DFT results

r2SCAN gives ScHf2Al6 (P6/mmm) a field gradient Vzz (Sc) of -3.56 ×10²¹ V/m², a field gradient's asymmetry (Sc) of 0.00, a quadrupole coupling size (Sc) of 19.0 MHz, a highest NQR line (Sc) of 4.06 MHz, a field gradient Vzz (Hf) of -23.1 ×10²¹ V/m² and a field gradient's asymmetry (Hf) of 0.00.